ScPtGa in P-62m was studied in r2SCAN, where its bulk modulus B_0 equals 137 GPa.